Calculated properties

- Fr2NaScF6 (space group Fm-3m): r2SCAN electric field gradient Vzz at Fr 0.00 ×10²¹ V/m², electric field gradient Vzz at Na 0.00 ×10²¹ V/m², electric field gradient Vzz at Sc 0.00 ×10²¹ V/m², electric field gradient Vzz at F 3.26 ×10²¹ V/m², electric field gradient asymmetry η at the fluorine nucleus 0.00
- NZP-type NaZr₂(AsO₄)₃: r2SCAN electric field gradient Vzz at Na -0.72 ×10²¹ V/m², electric field gradient asymmetry η at the sodium nucleus 0.00, magnitude of the Na quadrupole coupling constant 1.82 MHz, highest pure quadrupole resonance frequency of sodium 0.908 MHz, electric field gradient Vzz at Zr -0.94 ×10²¹ V/m², electric field gradient asymmetry η at the zirconium nucleus 0.00
- CsLuS2 (space group R-3m): r2SCAN+rVV10 electric field gradient Vzz at Cs -19.6 ×10²¹ V/m², electric field gradient asymmetry η at the cesium nucleus 0.00, magnitude of the Cs quadrupole coupling constant 1.62 MHz, highest pure quadrupole resonance frequency of cesium 0.348 MHz, electric field gradient Vzz at Lu 4.74 ×10²¹ V/m², electric field gradient asymmetry η at the lutetium nucleus 0.00
- FeTeS (space group Pmn2₁): r2SCAN electric field gradient Vzz at Fe -2.60 ×10²¹ V/m², electric field gradient asymmetry η at the iron nucleus 0.84, electric field gradient Vzz at Te 50.8 ×10²¹ V/m², electric field gradient asymmetry η at the tellurium nucleus 0.14, electric field gradient Vzz at S 10.3 ×10²¹ V/m², electric field gradient asymmetry η at the sulfur nucleus 0.36
- Sc₅MnCu₄ (space group P4/mmm): r2SCAN electric field gradient Vzz at Mn -1.32 ×10²¹ V/m², electric field gradient asymmetry η at the manganese nucleus 0.42, magnitude of the Mn quadrupole coupling constant 10.5 MHz, highest pure quadrupole resonance frequency of manganese 3.06 MHz
- Y₃Mg₃IrPt₂ (space group P6̄2m): r2SCAN electric field gradient Vzz at Y 1.51 ×10²¹ V/m², electric field gradient asymmetry η at the yttrium nucleus 0.02, electric field gradient Vzz at Mg 0.81 ×10²¹ V/m², electric field gradient asymmetry η at the magnesium nucleus 0.76, magnitude of the Mg quadrupole coupling constant 3.89 MHz, highest pure quadrupole resonance frequency of magnesium 1.07 MHz
- TiRhIr₆ (space group Fm3̄m): r2SCAN electric field gradient Vzz at Ti 0.00 ×10²¹ V/m², electric field gradient Vzz at Rh 0.00 ×10²¹ V/m²
- Ca₂NiF₆ (space group P4₂/mnm): r2SCAN+U electric field gradient Vzz at Ca 2.33 ×10²¹ V/m², electric field gradient asymmetry η at the calcium nucleus 0.16, magnitude of the Ca quadrupole coupling constant 2.30 MHz, highest pure quadrupole resonance frequency of calcium 0.491 MHz, electric field gradient Vzz at Ni -0.72 ×10²¹ V/m², electric field gradient asymmetry η at the nickel nucleus 0.35
- CsTlZrCl₆ (space group P3̄1c): r2SCAN+rVV10 electric field gradient Vzz at Cs 4.52 ×10²¹ V/m², electric field gradient asymmetry η at the cesium nucleus 0.00, magnitude of the Cs quadrupole coupling constant 0.375 MHz, highest pure quadrupole resonance frequency of cesium 0.080 MHz, electric field gradient Vzz at Tl 6.18 ×10²¹ V/m², electric field gradient asymmetry η at the thallium nucleus 0.00
- KAg₂CrCl₆ (space group R3): r2SCAN+U+rVV10 electric field gradient Vzz at K 0.46 ×10²¹ V/m², electric field gradient asymmetry η at the potassium nucleus 0.00, magnitude of the K quadrupole coupling constant 0.667 MHz, highest pure quadrupole resonance frequency of potassium 0.334 MHz, electric field gradient Vzz at Cr 0.07 ×10²¹ V/m², electric field gradient asymmetry η at the chromium nucleus 0.00
- TlCl (space group Cmcm): r2SCAN+rVV10 electric field gradient Vzz at Tl 4.79 ×10²¹ V/m², electric field gradient asymmetry η at the thallium nucleus 0.66, electric field gradient Vzz at Cl -0.87 ×10²¹ V/m², electric field gradient asymmetry η at the chlorine nucleus 0.39, magnitude of the Cl quadrupole coupling constant 1.72 MHz, highest pure quadrupole resonance frequency of chlorine 0.884 MHz
- YFeIr (space group Imma): r2SCAN electric field gradient Vzz at Y -1.52 ×10²¹ V/m², electric field gradient asymmetry η at the yttrium nucleus 0.86, electric field gradient Vzz at Fe -4.33 ×10²¹ V/m², electric field gradient asymmetry η at the iron nucleus 0.53
- Mo2Cr (space group P-3m1): r2SCAN electric field gradient Vzz at Mo 0.40 ×10²¹ V/m², electric field gradient asymmetry η at the molybdenum nucleus 0.00, magnitude of the Mo quadrupole coupling constant 0.212 MHz, highest pure quadrupole resonance frequency of molybdenum 0.064 MHz, electric field gradient Vzz at Cr 0.22 ×10²¹ V/m², electric field gradient asymmetry η at the chromium nucleus 0.00
- Ca₂LaZn₃ (space group Cmmm): r2SCAN electric field gradient Vzz at La -0.90 ×10²¹ V/m², electric field gradient asymmetry η at the lanthanum nucleus 0.72, magnitude of the La quadrupole coupling constant 4.47 MHz, highest pure quadrupole resonance frequency of lanthanum 0.905 MHz
- Al(OH)₂Br·2H₂O (space group C2/c): r2SCAN+rVV10 electric field gradient Vzz at Al -1.48 ×10²¹ V/m², electric field gradient asymmetry η at the aluminum nucleus 0.50, magnitude of the Al quadrupole coupling constant 5.25 MHz, highest pure quadrupole resonance frequency of aluminum 1.51 MHz, electric field gradient Vzz at Br -3.00 ×10²¹ V/m², electric field gradient asymmetry η at the bromine nucleus 0.78
- ordered Rb₀.₅Na₀.₅CuF₃ (space group Pmmm): r2SCAN+U electric field gradient Vzz at Rb -1.50 ×10²¹ V/m², electric field gradient asymmetry η at the rubidium nucleus 0.82, magnitude of the Rb quadrupole coupling constant 4.84 MHz, highest pure quadrupole resonance frequency of rubidium 2.68 MHz, electric field gradient Vzz at Na 0.74 ×10²¹ V/m², electric field gradient asymmetry η at the sodium nucleus 0.65
- Hf₄NiSi (space group I422): r2SCAN electric field gradient Vzz at Hf 14.6 ×10²¹ V/m², electric field gradient asymmetry η at the hafnium nucleus 0.51, magnitude of the Hf quadrupole coupling constant 1190 MHz, highest pure quadrupole resonance frequency of hafnium 248 MHz, electric field gradient Vzz at Ni -3.64 ×10²¹ V/m², electric field gradient asymmetry η at the nickel nucleus 0.00
- Y4PtGa12 (space group Im-3m): r2SCAN electric field gradient Vzz at Y 4.88 ×10²¹ V/m², electric field gradient asymmetry η at the yttrium nucleus 0.00, electric field gradient Vzz at Pt 0.00 ×10²¹ V/m²
- Ti₆Ga₂As (space group P6̄2m): r2SCAN electric field gradient Vzz at Ga 8.53 ×10²¹ V/m², electric field gradient asymmetry η at the gallium nucleus 0.00, magnitude of the Ga quadrupole coupling constant 35.3 MHz, highest pure quadrupole resonance frequency of gallium 17.6 MHz, electric field gradient Vzz at As -4.74 ×10²¹ V/m², electric field gradient asymmetry η at the arsenic nucleus 0.00
- Th₆PdSb₂ (space group P6̄2m): r2SCAN+rVV10 electric field gradient Vzz at Pd 10.6 ×10²¹ V/m², electric field gradient asymmetry η at the palladium nucleus 0.00, magnitude of the Pd quadrupole coupling constant 169 MHz, highest pure quadrupole resonance frequency of palladium 50.6 MHz, electric field gradient Vzz at Sb -1.82 ×10²¹ V/m², electric field gradient asymmetry η at the antimony nucleus 0.00
- AgAlSi₂O₆ (space group C2/c): r2SCAN electric field gradient Vzz at Si -2.09 ×10²¹ V/m², electric field gradient asymmetry η at the silicon nucleus 0.11
- cubic BaVO₃: r2SCAN+U electric field gradient Vzz at Ba 0.00 ×10²¹ V/m², electric field gradient Vzz at V 0.00 ×10²¹ V/m², electric field gradient Vzz at O 4.61 ×10²¹ V/m², electric field gradient asymmetry η at the oxygen nucleus 0.00, magnitude of the O quadrupole coupling constant 2.86 MHz, highest pure quadrupole resonance frequency of oxygen 0.857 MHz
- BaCoAgP (space group P4/nmm): r2SCAN electric field gradient Vzz at Ba -13.8 ×10²¹ V/m², electric field gradient asymmetry η at the barium nucleus 0.00, magnitude of the Ba quadrupole coupling constant 78.9 MHz, highest pure quadrupole resonance frequency of barium 39.4 MHz, electric field gradient Vzz at Co -2.51 ×10²¹ V/m², electric field gradient asymmetry η at the cobalt nucleus 0.00
- Ag₂PdO₂ (space group C2/m): r2SCAN electric field gradient Vzz at Ag -4.79 ×10²¹ V/m², electric field gradient asymmetry η at the silver nucleus 0.72, electric field gradient Vzz at O -5.23 ×10²¹ V/m², electric field gradient asymmetry η at the oxygen nucleus 0.45, magnitude of the O quadrupole coupling constant 3.24 MHz, highest pure quadrupole resonance frequency of oxygen 0.937 MHz
- Ta₅Cu₄Ge₄ (space group I4/m): r2SCAN electric field gradient Vzz at Cu -0.94 ×10²¹ V/m², electric field gradient asymmetry η at the copper nucleus 0.27, magnitude of the Cu quadrupole coupling constant 5.01 MHz, highest pure quadrupole resonance frequency of copper 2.53 MHz, electric field gradient Vzz at Ge 2.55 ×10²¹ V/m², electric field gradient asymmetry η at the germanium nucleus 0.06
- LaRh2Zn4 (space group P42/mnm): r2SCAN electric field gradient Vzz at Zn 5.84 ×10²¹ V/m², electric field gradient asymmetry η at the zinc nucleus 0.47, magnitude of the Zn quadrupole coupling constant 17.2 MHz, highest pure quadrupole resonance frequency of zinc 4.96 MHz
- Cr₂Ni₆Ru (space group C2/m): r2SCAN electric field gradient Vzz at Cr -0.89 ×10²¹ V/m², electric field gradient asymmetry η at the chromium nucleus 0.39, magnitude of the Cr quadrupole coupling constant 3.24 MHz, highest pure quadrupole resonance frequency of chromium 1.66 MHz, electric field gradient Vzz at Ru -5.09 ×10²¹ V/m², electric field gradient asymmetry η at the ruthenium nucleus 0.34
- BiMo2S2 (space group P21/m): r2SCAN electric field gradient Vzz at Bi 73.0 ×10²¹ V/m², electric field gradient asymmetry η at the bismuth nucleus 0.24, magnitude of the Bi quadrupole coupling constant 745 MHz, highest pure quadrupole resonance frequency of bismuth 124 MHz
- TaCrB4 (space group P6/mmm): r2SCAN electric field gradient Vzz at Ta 9.45 ×10²¹ V/m², electric field gradient asymmetry η at the tantalum nucleus 0.00, magnitude of the Ta quadrupole coupling constant 724 MHz, highest pure quadrupole resonance frequency of tantalum 155 MHz, electric field gradient Vzz at Cr 3.26 ×10²¹ V/m², electric field gradient asymmetry η at the chromium nucleus 0.00
- ordered BaTe₀.₂₅Se₀.₅S₀.₂₅ (space group Imma): r2SCAN+rVV10 electric field gradient Vzz at Te -1.31 ×10²¹ V/m², electric field gradient asymmetry η at the tellurium nucleus 0.58, electric field gradient Vzz at S 0.58 ×10²¹ V/m², electric field gradient asymmetry η at the sulfur nucleus 0.29, magnitude of the S quadrupole coupling constant 0.969 MHz, highest pure quadrupole resonance frequency of sulfur 0.491 MHz
- Rb₂Li₂PaTe₄ (space group C2/m): r2SCAN+rVV10 electric field gradient Vzz at Rb -1.42 ×10²¹ V/m², electric field gradient asymmetry η at the rubidium nucleus 0.02, magnitude of the Rb quadrupole coupling constant 4.60 MHz, highest pure quadrupole resonance frequency of rubidium 2.30 MHz, electric field gradient Vzz at Li -0.03 ×10²¹ V/m², electric field gradient asymmetry η at the lithium nucleus 0.39
- NaBaAgSnSe₄ (space group I4̄): r2SCAN+rVV10 electric field gradient Vzz at Na 1.57 ×10²¹ V/m², electric field gradient asymmetry η at the sodium nucleus 0.00, magnitude of the Na quadrupole coupling constant 3.95 MHz, highest pure quadrupole resonance frequency of sodium 1.97 MHz, electric field gradient Vzz at Ag 12.9 ×10²¹ V/m², electric field gradient asymmetry η at the silver nucleus 0.00